{"compound": "Lu2WO6", "space_group": "P212121", "system": "Nb_W", "method": "DD-RSH-CAM", "transition level above valence band (0/-1) [eV]": 2.11, "transition level below conduction band (0/-1) [eV]": 4.04}
{"compound": "TiNb2Cu(110) surface", "space_group": "P4/nmm", "method": "r2SCAN", "work function [eV]": 4.52}